Computed values

K2Pd3Se4 in Fddd by r²SCAN+rVV10 (remark: without LO-TO splitting) -> top optical phonon 257 cm⁻¹
Sr6Ca2N4Se in R3m, +0.8% biaxial strain in the (0001) plane by PET-MAD-S 1.6 (machine-learned potential) (remark: without LO-TO splitting) -> top optical phonon 425 cm⁻¹
Re5Fe in Cmmm by PET-OMat-S (machine-learned potential) (remark: without LO-TO splitting) -> top optical phonon 206 cm⁻¹
Hg3SeTe2 in I-4m2 by Stillinger-Weber (force field) (remark: without LO-TO splitting) -> top optical phonon 203 cm⁻¹